CsCl-type RhBe | PBEsol | logarithmic average phonon frequency ω$_{log}$ 22.7 meV | clean-limit London penetration depth 26 nm | clean-limit coherence length 3753 nm | product λ⟨ω²⟩ of EPC constant and mean square phonon frequency 314 meV²
ScZr$_3$Fe$_8$ (R3m, no. 160) | r2SCAN | spin polarisation P of the electric current 17 % | minimum plasma energy ħω_p over all directions 3.20 eV | max. eigenvalue of the ω$_p$ tensor 3.41 eV | resistivity–mean free path product 16.1 10⁻¹⁶ Ω m² | resistivity–mean free path product along the most favorable axis 15.5 10⁻¹⁶ Ω m² | ρ$_{0λ}$ along the worst transport axis 17.4 10⁻¹⁶ Ω m²